{"compound": "monoclinic Ag2CdGeTe2Se2", "space_group": "C2", "system": "F_{Te} defect, at the allowed chemical potentials that minimize its formation energy", "method": "r²SCAN+rVV10 with HSE06 band edges", "formation energy in the +1 charge state with the Fermi level at the valence band maximum [eV]": 0.90, "formation energy in the -1 charge state with the Fermi level at the valence band maximum [eV]": 2.18}
{"compound": "cubic Ge(SeO3)2", "space_group": "Pa-3", "system": "N_{O} defect, at the allowed chemical potentials that minimize its formation energy", "method": "r²SCAN with HSE06 band edges", "formation energy in the +2 charge state with the Fermi level at the valence band maximum [eV]": 1.73, "formation energy in the 0 charge state with the Fermi level at the valence band maximum [eV]": 4.24, "formation energy in the -1 charge state with the Fermi level at the valence band maximum [eV]": 6.83}
{"compound": "CuAu-ordered GaSb0.5As0.5", "space_group": "P-4m2", "system": "Sb_{As} defect, at the allowed chemical potentials that minimize its formation energy", "method": "r²SCAN+rVV10 with HSE06 band edges", "formation energy in the 0 charge state with the Fermi level at the valence band maximum [eV]": -0.04}
{"compound": "trirutile-type MgTa2O6", "system": "V_{Ta} defect, at the allowed chemical potentials that minimize its formation energy", "method": "r²SCAN with HSE06 band edges", "formation energy in the 0 charge state with the Fermi level at the valence band maximum [eV]": 7.68, "formation energy in the -1 charge state with the Fermi level at the valence band maximum [eV]": 9.26, "formation energy in the -2 charge state with the Fermi level at the valence band maximum [eV]": 10.96, "formation energy in the -3 charge state with the Fermi level at the valence band maximum [eV]": 12.77, "formation energy in the -4 charge state with the Fermi level at the valence band maximum [eV]": 13.77}